Calculated properties

Ti3TaIr2 (Cmmm, No. 65) was studied in LDA, where its unit cell volume (Z = 2) equals 177.1 Å³ and its volume per atom equals 14.76 Å³.

Within MACE-MPA-0 (machine-learned potential), V3Pt5 (Amm2, No. 38) is found to have a cell volume (Z = 2) of 234.4 Å³.

Na3NpO4 (Fmmm, No. 69) was studied in r²SCAN+U, where its volume of the unit cell equals 846.7 Å³ and its number of atoms in the cell equals 64.

Within r²SCAN+rVV10, NaHoCl4 (P-1, No. 2) is found to have a conventional cell volume of 288.7 Å³ and a number of formula units Z of 2.

Within PBEsol, Ti4CrN5 (R-3m, No. 166) is found to have a cell volume (hexagonal axes, Z = 3) of 273.4 Å³.

RbCu3S2 (C2/m, No. 12) was studied in r²SCAN, where its unit cell volume equals 446.7 Å³ and its number of formula units Z equals 4.

HfAg (P4/nmm, No. 129) was studied in vdW-DF-cx, where its cell volume V (Z = 2) equals 75.36 Å³ and its volume per atom equals 18.84 Å³.

Within PBEsol, MgCu2-type LaAl2 is found to have a unit cell volume of 523.7 Å³, a number of formula units Z of 8 and a volume per atom of 21.82 Å³.

Within PET-OMAD-S (machine-learned potential), InGaAlN3 (Cm, No. 8) is found to have a unit-cell volume of 297.3 Å³, a number of formula units Z of 4 and a volume per atom of 12.39 Å³.

Within PBEsol, Rh6PdCu (C2, No. 5) is found to have a cell volume (48 atoms) of 643.6 Å³.

Within PET-OMat-S (machine-learned potential), Zr2TiN3 (C2/m, No. 12) is found to have a unit cell volume of 135.7 Å³ and a number of atoms in the cell of 12.

Ti3NbSi3 (Pm-3m, No. 221) was studied in r²SCAN, where its unit cell volume equals 125.6 Å³ and its number of formula units Z equals 1.

Cu3Te2Se (P-6m2, No. 187) was studied in SevenNet-l3i5 (machine-learned potential), where its unit-cell volume (Z = 2) equals 287.5 Å³ and its volume per atom equals 23.96 Å³.

Within r²SCAN, CoPdAs (Pnma, No. 62) is found to have a cell volume V of 161.6 Å³, a number of atoms in the cell of 12 and a volume per atom of 13.47 Å³.

Within r²SCAN, ZnSe2 (P-42_1m, No. 113) is found to have a conventional cell volume of 154.2 Å³ and a number of formula units Z of 2.

RaIn2Br6 (R3, No. 146) was studied in rVV10, where its unit cell volume (hexagonal axes, Z = 3) equals 1042 Å³.